Simulation summary

Mn-Pd-Pt compound MnPd4Pt (P2/m) by r2SCAN → total magnetic moment 0.00 μB/formula unit
silver cadmium plutonium oxide AgCdPuO5 (C2/c) by r²SCAN+U → total magnetic moment 0.00 μB/formula unit
Sr3VO4F (I4/mcm) by PBE+U → total magnetic moment 2.00 μB/formula unit
chromium iron boride CrFeB (Fmmm) by PBE → total magnetic moment 0.00 μB/formula unit